Calculated properties

formula & space group & functional & result \\
\hline
Zr$_{3}$In & Pm-3n & TPSS & unit cell volume (8 atoms) 177.1 Å³ \\
Sr$_{2}$Y$_{2}$CuAgSe$_{6}$ & Amm2 & MACE-MPA-0 (machine-learned potential) & cell volume (Z = 2) 611.2 Å³ \\